{"compound": "BaLaCuTeSeS", "space_group": "Pnma, No. 62", "method": "r2SCAN with spin–orbit coupling", "valence spin splitting [meV]": 0.00, "valence spin splitting coefficient α [eV Å]": 0.00, "conduction spin splitting [meV]": 0.00, "conduction spin splitting coefficient α [eV Å]": 0.00}
{"compound": "Sr3GeAs4", "space_group": "Pnma, No. 62", "method": "r2SCAN with spin–orbit coupling", "valence spin splitting [meV]": 0.00, "valence spin splitting coefficient α [eV Å]": 0.00, "conduction spin splitting [meV]": 0.00, "conduction spin splitting coefficient α [eV Å]": 0.00}
{"compound": "ordered Rb0.5K0.5InO", "space_group": "Cm, No. 8", "method": "r2SCAN with spin–orbit coupling", "valence spin splitting [meV]": 2, "conduction spin splitting [meV]": 5}
{"compound": "RbZnScCl6", "space_group": "P-31c, No. 163", "method": "r2SCAN with spin–orbit coupling", "valence spin splitting [meV]": 0.00, "valence spin splitting coefficient α [eV Å]": 0.00, "conduction spin splitting [meV]": 0.00, "conduction spin splitting coefficient α [eV Å]": 0.00}
{"compound": "Ba2InO3Br", "space_group": "P4/nmm, No. 129", "method": "r2SCAN with spin–orbit coupling", "valence spin splitting [meV]": 0.00, "valence spin splitting coefficient α [eV Å]": 0.00, "conduction spin splitting [meV]": 0.00, "conduction spin splitting coefficient α [eV Å]": 0.00}
{"compound": "Hg2GeS", "space_group": "R3m", "method": "r2SCAN with spin–orbit coupling", "valence spin splitting [meV]": 8, "conduction spin splitting [meV]": 33}
{"compound": "RbTl2Br3", "space_group": "Immm, No. 71", "method": "r2SCAN with spin–orbit coupling", "valence spin splitting [meV]": 0.00, "valence spin splitting coefficient α [eV Å]": 0.00, "conduction spin splitting [meV]": 0.00, "conduction spin splitting coefficient α [eV Å]": 0.00}
{"compound": "C8H15NO6", "space_group": "P21, No. 4", "method": "r2SCAN with spin–orbit coupling", "valence spin splitting [meV]": 1, "conduction spin splitting [meV]": 0.00}
{"compound": "BaBiO2(NO3)", "space_group": "Cm, No. 8", "method": "r2SCAN with spin–orbit coupling", "valence spin splitting [meV]": 0.00, "conduction spin splitting [meV]": 2, "conduction spin splitting coefficient α [eV Å]": 0.07}
{"compound": "MgPtTeO6", "space_group": "P42nm, No. 102", "method": "r2SCAN with spin–orbit coupling", "valence spin splitting [meV]": 69, "valence spin splitting coefficient α [eV Å]": 0.23, "conduction spin splitting [meV]": 0.00, "conduction spin splitting coefficient α [eV Å]": 0.17}
{"compound": "Cu2HfTe2S", "space_group": "C2/m, No. 12", "method": "r2SCAN with spin–orbit coupling", "valence spin splitting [meV]": 0.00, "valence spin splitting coefficient α [eV Å]": 0.00, "conduction spin splitting [meV]": 0.00, "conduction spin splitting coefficient α [eV Å]": 0.00}
{"compound": "AuSbF6", "space_group": "P-1, No. 2", "method": "r2SCAN with spin–orbit coupling", "valence spin splitting [meV]": 0.00, "valence spin splitting coefficient α [eV Å]": 0.00, "conduction spin splitting [meV]": 0.00, "conduction spin splitting coefficient α [eV Å]": 0.00}
{"compound": "Fr2PbBr2Cl2", "space_group": "I4/mmm, No. 139", "method": "r2SCAN with spin–orbit coupling", "valence spin splitting [meV]": 0.00, "valence spin splitting coefficient α [eV Å]": 0.00, "conduction spin splitting [meV]": 0.00, "conduction spin splitting coefficient α [eV Å]": 0.00}
{"compound": "ordered Cs0.5Rb1.5KSb", "space_group": "P3m1, No. 156", "method": "r2SCAN with spin–orbit coupling", "valence spin splitting [meV]": 83, "conduction spin splitting [meV]": 0.00}
{"compound": "Cs2RbAg3P2", "space_group": "R-3m, No. 166", "method": "r2SCAN with spin–orbit coupling", "valence spin splitting [meV]": 0.00, "valence spin splitting coefficient α [eV Å]": 0.00, "conduction spin splitting [meV]": 0.00, "conduction spin splitting coefficient α [eV Å]": 0.00}
{"compound": "ScSnF7", "space_group": "P21/c, No. 14", "method": "r2SCAN with spin–orbit coupling", "valence spin splitting [meV]": 0.00, "valence spin splitting coefficient α [eV Å]": 0.00, "conduction spin splitting [meV]": 0.00, "conduction spin splitting coefficient α [eV Å]": 0.00}
{"compound": "RbLi3Te2", "space_group": "C2/m", "method": "r2SCAN with spin–orbit coupling", "valence spin splitting [meV]": 0.00, "valence spin splitting coefficient α [eV Å]": 0.00, "conduction spin splitting [meV]": 0.00, "conduction spin splitting coefficient α [eV Å]": 0.00}
{"compound": "Ba2SrMoO6", "space_group": "C2/m, No. 12", "method": "r2SCAN with spin–orbit coupling", "valence spin splitting [meV]": 0.00, "valence spin splitting coefficient α [eV Å]": 0.00, "conduction spin splitting [meV]": 0.00, "conduction spin splitting coefficient α [eV Å]": 0.00}
{"compound": "CsCdP", "space_group": "P4/nmm, No. 129", "method": "r2SCAN with spin–orbit coupling", "valence spin splitting [meV]": 0.00, "valence spin splitting coefficient α [eV Å]": 0.00, "conduction spin splitting [meV]": 0.00, "conduction spin splitting coefficient α [eV Å]": 0.00}
{"compound": "C13H10BrN3O3", "space_group": "P-1, No. 2", "method": "r2SCAN with spin–orbit coupling", "valence spin splitting [meV]": 0.00, "valence spin splitting coefficient α [eV Å]": 0.00, "conduction spin splitting [meV]": 0.00, "conduction spin splitting coefficient α [eV Å]": 0.00}
{"compound": "MgAl2B28", "space_group": "P1, No. 1", "method": "r2SCAN with spin–orbit coupling", "valence spin splitting [meV]": 0.00, "conduction spin splitting [meV]": 0.00}
{"compound": "AlNbBr8", "space_group": "Cmcm", "method": "r2SCAN with spin–orbit coupling", "valence spin splitting [meV]": 0.00, "valence spin splitting coefficient α [eV Å]": 0.00, "conduction spin splitting [meV]": 0.00, "conduction spin splitting coefficient α [eV Å]": 0.00}
{"compound": "K2HgSnSe4", "space_group": "I-42m, No. 121", "method": "r2SCAN with spin–orbit coupling", "valence spin splitting [meV]": 0.00, "valence spin splitting coefficient α [eV Å]": 0.05, "conduction spin splitting [meV]": 1}
{"compound": "K2Pb2Ti2O7", "space_group": "P-3", "method": "r2SCAN with spin–orbit coupling", "valence spin splitting [meV]": 0.00, "valence spin splitting coefficient α [eV Å]": 0.00, "conduction spin splitting [meV]": 0.00, "conduction spin splitting coefficient α [eV Å]": 0.00}